r2SCAN+U+rVV10 run on Ti3TeCl7 (space group P3m1, No. 156) finished: net moment = 0.27 μB/atom
r2SCAN run on Ga4CuNi3La2 (space group P-4m2, No. 115) finished: absorption of a small sphere in water (400 to 700 nm) = 22 μm²/μm³, absorption of a small sphere in water (700 to 1350 nm) = 5.4 μm²/μm³